First-principles data

PET-MAD-S 1.6 (machine-learned potential) predicts that Ba4ZnCd (space group P4/nmm) has a unit cell volume of 536.3 Å³, a number of formula units Z of 2 and a volume per atom of 44.69 Å³.
HSE06 predicts that Zn5S2SeTe2 (space group R3m) has a unit cell volume (hexagonal axes, 30 atoms) of 722.9 Å³.
PBEsol gives Zn3HgSe2Te2 (space group No. 156) a unit cell volume of 213.1 Å³ and a number of formula units Z of 1.
rev-vdW-DF2 gives FeCuOS (space group No. 129) a unit cell volume of 111.5 Å³, a number of atoms in the cell of 8 and a volume per atom of 13.93 Å³.